DFT results

Calculations on Co1 H6 La1 [R3̄m] with r²SCAN yield a V/N of 8.4 Å³ per atom.

With r²SCAN+U shifted to the HSE06 gap, we obtain for Ti₃O₅ (trititanium pentoxide) [C2/m] a calculated onset–gap separation (E_onset − E_gap) of 0.23 eV, an optical absorption edge at 10 μm⁻¹ (direct transitions only) of 1.98 eV and a photovoltaic efficiency limit of a 0.5 μm film from direct optical transitions of 26.4 %.

With PBEsol, we obtain for In4GaP5 [I-4] (-4.5% uniaxial strain along [100], other dimensions held) a strain energy per atom of 17.50 meV per atom and a σ (uniaxial, tension positive) of -5.248 GPa.

With HSE06, we obtain for the H interstitial in Be1 S4 Zn3 [I4̄2m] a trap level E_t − E_v (+1/-1) of 2.18 eV and a trap depth E_c − E_t (+1/-1) of 1.82 eV.

With r²SCAN, we obtain for Ga1 Pd2 Sb1 Ti2 [I4̄2d] an electronic dielectric constant of 21.9, an ε_ion of 5.35, an index of refraction of 4.68, a double refraction of 0.009, a R (below E_g) of 0.420 and an electronic polarizability of 23.2 Å³ per formula unit.

Calculations on Ag1 Sb2 Sr2 [C2/m] with r²SCAN+rVV10 yield a main component V_zz of the EFG tensor at Ag of 14.9 ×10²¹ V/m² and a η_Q(Ag) of 0.26.

With r²SCAN+U, we obtain for Fe1 Ni1 O5 P1 [Pnma] a critical temperature for antiferromagnetic order of 123 K, a mean-field ordering temperature of 351 K and a Curie-Weiss temperature θ_CW of -368 K.

With r²SCAN, we obtain for Ca1 O6 Pa1 W1 [P3̄1c] an n-type DOS effective mass of 2.9 m0, a conduction-band effective DOS at 300 K of 1.2e+20 per cm³, a splitting between the lowest CB and the next like-spin CB of 0.01 eV, a ΔE from CBM to opposite-spin CBM of 0.24 eV, a hole mass of 11 m0 and a density of states effective mass of holes of 12 m0.

Calculations on Mn1 Pt2 Sc1 [I4/mmm] with r²SCAN yield a main component V_zz of the EFG tensor at Sc of -1.13 ×10²¹ V/m², a η_Q(Sc) of 0.00, a Sc NQCC (absolute value) of 6.01 MHz, a highest ν_NQR(Sc) of 1.29 MHz, a main component V_zz of the EFG tensor at Mn of -2.02 ×10²¹ V/m² and a η_Q(Mn) of 0.00.

With r²SCAN, we obtain for Pt2 Ti3 V3 [Pmm2] a stiffness coefficient c11 of 356 GPa, a stiffness coefficient c12 of 109 GPa, a stiffness coefficient c13 of 122 GPa, a stiffness coefficient c22 of 345 GPa, a stiffness coefficient c23 of 100 GPa and a stiffness coefficient c33 of 316 GPa.

Calculations on interstitial Fe in zinc-blende GaSb [F-43m] with r²SCAN+rVV10 with HSE06 band edges (remark: further charges may be stable) yield a spectral width of the emission at T = 300 K (h⁺ capture, initial q = 0) of 0.20 eV.

With r²SCAN+rVV10 shifted to the HSE06 gap, we obtain for C₉H₁₂Cl₂NO₄P [P1̄] an optical absorption edge at 1 μm⁻¹ (direct transitions only) of 3.45 eV, a calculated onset–gap separation (E_onset − E_gap) of 0.01 eV, an optical absorption edge at 10 μm⁻¹ (direct transitions only) of 3.50 eV, a direct contribution to the absorption coefficient at 589 nm of 0.00 per μm and a photovoltaic efficiency limit of a 0.5 μm film from direct optical transitions of 1.5 %.

Calculations on Ge14 P1 Si17 [Pm] with r²SCAN yield a main component V_zz of the EFG tensor at P of 1.91 ×10²¹ V/m² and a η_Q(P) of 0.66.

With r²SCAN, we obtain for Cs1 F6 Os1 Rb1 [P312] a main component V_zz of the EFG tensor at Cs of 1.17 ×10²¹ V/m², a η_Q(Cs) of 0.21, a Cs NQCC (absolute value) of 0.097 MHz, a highest ν_NQR(Cs) of 0.021 MHz, a main component V_zz of the EFG tensor at Rb of 6.12 ×10²¹ V/m² and a η_Q(Rb) of 0.04.

Calculations on Sr6S5Te [C2/m] with HSE06 yield a lowest Γ-point phonon frequency excluding acoustic modes (imaginary reported as negative) of 78.84 cm^-1.

With r²SCAN, we obtain for Sc6Sn2As [P-62m] an electron occupation of the 3d subshell per scandium atom of 1.9, a mean energy of the filled scandium 3d states measured from the Fermi level of -1.49 eV, an electron occupation of the 5s subshell per tin atom of 1.4, a mean energy of the filled tin 5s states measured from the Fermi level of -7.80 eV, an electron occupation of the 5p subshell per tin atom of 3.4 and a mean energy of the filled tin 5p states measured from the Fermi level of -2.43 eV.